First-principles data

With PBEsol+DMFT, we obtain for CuS (F-43m) a γ of 3.770 mJ/(mol K²).

Calculations on O2ScSn (R-3m) with r2SCAN yield a ΔE_hull of 124 meV per atom, a cohesive energy E_c of 5.88 eV per atom, a density of states at the Fermi level of 0.10 per eV per atom, a bare electronic specific heat coefficient γ of 0.96 mJ/(mol K²), a ρ_calc of 5.46 g/cm3 and an E_form (SOC) of -2.633 eV per atom.